{"formula": "BeGa₂O₄", "sg": "No. 148", "xc": "DFT (r2SCAN)", "density [g/cm³]": 4.54, "energy above competing phases [meV/atom]": 14, "cohesive energy [eV/atom]": 5.30}